Computed values

RaAgAu (No. 187), wavelength: 633, thickness: 10 | r²SCAN | minimum plasma energy over polarizations 3.09 eV | plasma frequency anisotropy ω_p,mid/ω_p,max along the principal axes 1 | reflectance at 633 nm 54 % | plasmonic quality factor −ε_1/ε_2 at 633 nm 0.30 | CIE L* 80 | a* (redness/greenness) -4
Au₃Cd (No. 194), wavelength: 633, thickness: 10 | PBEsol | minimum plasma energy over polarizations 7.22 eV | plasma frequency anisotropy ω_p,mid/ω_p,max along the principal axes 0.83 | reflectance at 633 nm 84 % | plasmonic quality factor −ε_1/ε_2 at 633 nm 2.64 | CIE L* 87 | a* (redness/greenness) 4